SrRh2Ga2 (111) surface (No. 70), outermost layer Sr, subsurface Ga / DFT-r2SCAN / surface formation energy 1.09 J m⁻²
Sc2Pd4ZnIn (10-10) surface (No. 166), 6.5 Å film / DFT-PBEsol / surface formation energy 1.55 J m⁻²
LaCuSb2 (201) surface (No. 129) / DFT-r2SCAN (remark: perhaps lowered by a distortion) / surface formation energy 0.83 J m⁻²
RhAu2Zn3 (110) surface (No. 123), 4.3 Å film / GAM (remark: doubtful: it includes the strain energy of another functional's geometry) / surface formation energy 0.99 J m⁻²
Hf2Si (I4/mcm), (100) surface, 6.5 Å film / PET-OMat-S (machine-learned potential) / surface formation energy 2.36 J m⁻²
Ta5Sb4 (I4/m), (110) surface, ending in Sb over Ta / DFT-r2SCAN / surface formation energy 0.77 J m⁻²
BaY2Au2ZnSb4 (110) surface (No. 122) / DFT-r2SCAN / surface formation energy 0.60 J m⁻²
Hf7AsO16 (011) surface (No. 1) / DFT-r2SCAN / surface formation energy 1.28 J m⁻²
beta-copper(I) aluminate (110) surface / DFT-r2SCAN (remark: may be polar) / surface formation energy 1.11 J m⁻²
anti-Th3P4-type Nd4Sb3 (411) surface / r²SCAN+rVV10 / surface formation energy 1.14 J m⁻²
Na2LiBa4AgTe4F4 (111) surface (No. 16) / r²SCAN+rVV10 / surface formation energy 0.58 J m⁻²
Sc3C4 (001) surface (No. 83) / DFT-r2SCAN / surface formation energy 1.54 J m⁻²
CsNO3 (R3m), (01-15) surface / r²SCAN+rVV10 / surface formation energy 0.20 J m⁻²
RbHoBr4 (110) surface (No. 15) / r²SCAN+rVV10 / surface formation energy 0.08 J m⁻²
CoAuCu4Sn6 (P-3m1), (10-10) surface, 10.6 Å film / DFT-HSE06 (remark: doubtful: it includes the strain energy of another functional's geometry) / surface formation energy 0.94 J m⁻²
ordered GaSn0.5Si0.5S3 (100) surface (No. 43) / r²SCAN+rVV10 / surface formation energy 0.46 J m⁻²
ordered Sn0.5Ge0.5S (102) surface (No. 4) / DFT-r2SCAN / surface formation energy 0.27 J m⁻²
Ti5CN4 (001) surface (No. 139), 10.6 Å film / DFT-PBEsol / surface formation energy 1.60 J m⁻²
Sr3Fe2WO9 (100) surface (No. 12), outermost layer O, subsurface O / r²SCAN+U / surface formation energy 1.10 J m⁻²
Tl4Hf3O12 (20-1) surface (No. 2) / DFT-r2SCAN / surface formation energy 0.85 J m⁻²
ordered CuTe0.75S0.25 (102) surface (No. 31) / r²SCAN+rVV10 / surface formation energy 0.46 J m⁻²
Bi2TeO6 (010) surface (No. 19) / DFT-r2SCAN / surface formation energy 0.44 J m⁻²
Cu5Ge (R32), (11-20) surface / DFT-PBEsol / surface formation energy 1.30 J m⁻²
CuSnCl3 (R-3c), (10-10) surface / r²SCAN+rVV10 / surface formation energy 0.22 J m⁻²